Compound & Symmetry & Method & Conventional cell volume [Å³] & Number of atoms in the cell & Volume per atom [Å³] \\
\hline
KBaIrH6 & #216 & r²SCAN & 515.2 & 36 & 14.31 \\